First-principles data

M-TaYO4, n-type conduction by r2SCAN + SOC → Seebeck coefficient S at T = 600 K and doping concentration 1e+18 cm⁻³ -735 μV K⁻¹, Seebeck coefficient S at T = 600 K and doping concentration 1e+19 cm⁻³ -537 μV K⁻¹, Seebeck coefficient S at T = 600 K and doping concentration 1e+20 cm⁻³ -340 μV K⁻¹, Seebeck coefficient S at T = 600 K and doping concentration 1e+21 cm⁻³ -154 μV K⁻¹
SnNi2As (space group Pmmn, orthorhombic), cadmium substitutional on tin, 1-in-8 replacement by N12 → substitution energy 0.70 eV
SrLa2F8 (space group Cm) by DFT-r2SCAN → RI for light linearly polarised in the direction θ = 11° (from z), φ = 0° (from x) 1.530, RI for light linearly polarised in the direction θ = 79° (from z), φ = 180° (from x) 1.580, index of refraction for b-polarized light 1.583
chalcopyrite ZnSiP2 (space group I-42d), Si on Zn's site by DD-RSH-CAM → double donor level (+1/+2) above Ev 1.36 eV, double donor level (+1/+2) below Ec 0.67 eV, donor level (0/+1) above Ev 1.90 eV, donor level (0/+1) below Ec 0.13 eV
Sc6SbP2Se3 (space group C2/m, monoclinic) by DFT-r2SCAN → modulus of elasticity in shear 56.2 GPa, Young's modulus E 138 GPa, Poisson's ratio 0.23, theoretical density 4.60 g/cm3, bulk modulus of elasticity 84.7 GPa, universal anisotropy index (5G_V/GR + KV/KR − 6) 0.32
Al4MgSr (space group P-3m1, trigonal) by DFT (LDA) (remark: doubtful) → density of electronic states g(E) within roughly 0.4 eV on either side of the Fermi level 0.503 states/eV per atom
AgRbSe4 (space group P212121, orthorhombic) by r2SCAN+rVV10 → one-dimensional r.m.s. amplitude of vibration of rubidium atoms at 0 K 0.058 angstrom, one-dimensional r.m.s. amplitude of vibration of silver atoms at 0 K 0.052 angstrom, one-dimensional r.m.s. amplitude of vibration of selenium atoms at 0 K 0.050 angstrom
AgVP2O7 (space group P21/c) by r2SCAN+U (remark: without LO-TO splitting) → highest optical phonon frequency at Γ 1241 1/cm
CuGeSiP3 (space group Cm, monoclinic) by HSE06 + SOC → undoped thermopower S at room temperature with relaxation time inversely proportional to the DOS -272 μV K⁻¹, undoped thermopower S at 600 K with relaxation time inversely proportional to the DOS -65 μV K⁻¹, undoped thermopower S at 900 K with relaxation time inversely proportional to the DOS -3 μV K⁻¹
NiRuBaAs2 (space group I-4m2, tetragonal) by DFT-PBEsol → compression modulus 83 GPa
ZnSr2SbP (space group P21/m, monoclinic), aluminum substitutional on zinc, in the growth limit that most favours this defect by r2SCAN+rVV10 with HSE06 band edges → ΔEf(q = +1) with the Fermi energy at the VBM 0.36 eV, ΔEf(q = 0) with the Fermi energy at the VBM 1.06 eV
Fe2SrOSe2 (space group Pmmn, orthorhombic) by DFT-r2SCAN → occupation n_3d per Fe atom 6.4, centroid of the occupied Fe 3d PDOS (E_VBM = 0) -3.39 eV, occupation n_2p per O atom 5.2, centroid of the occupied O 2p PDOS (E_VBM = 0) -5.01 eV, occupation n_4p per Se atom 5.0, centroid of the occupied Se 4p PDOS (E_VBM = 0) -3.77 eV
CuPdNi2Ge2 (space group P4mm) by DFT-PBEsol → lowest ω_opt(Γ) (< 0 if imaginary) 76.49 1/cm
Ir2BaSb2 (space group P21/m, monoclinic) by DFT-r2SCAN → dNN(Ir–Sb) 2.66 angstrom, dNN(Ba–Ir) 3.21 angstrom
CdLi2Ge (space group Fm-3m, cubic) by DFT-r2SCAN (remark: metallic, and in good metals electrons carry most of the heat) → B/G ratio 2.66, longitudinal acoustic velocity 3.65 km/s, transverse acoustic velocity 1.83 km/s, mean acoustic wave velocity 2.05 km/s, ΘD 241 K, amorphous limit of the lattice thermal conductivity 0.63 W/m·K
Y2PtSi3 (space group Fmmm), La substituting for Y (next to 4 Pt and 8 Si), 1 in 8 by DFT-r2SCAN → density of electronic states g(E) within roughly 0.4 eV on either side of the Fermi level 0.342 states/eV per atom